r2SCAN run on In3AlO6 (space group R-3) finished: electron–LO-phonon coupling constant α_e = 1.06, e⁻ polaron binding energy = 81 meV, polaronic electron mass = 0.30 m_e, α_h = 4.67, h⁺ polaron binding energy = 376 meV
r2SCAN+U run on TiF3 (space group Cmmm) finished: V_zz(Ti) = 9.77 ×10²¹ V/m², Ti quadrupolar asymmetry parameter η_Q = 0.04, Ti quadrupolar coupling magnitude = 58.4 MHz, Ti NQR frequency ν_NQR (highest line) = 12.5 MHz
LDA+U run on As2 Mn2 O7 (space group C2/m), spin-polarized, FM finished: magnetic moment = 0.9 μB/atom
MACE-MPA-0 (machine-learned potential) run on Au1 Cu1 Pd1 Sn1 (space group I-4m2) finished: frequency of the lowest Γ-point optical mode (negative values denote imaginary frequencies) = 71.32 cm-1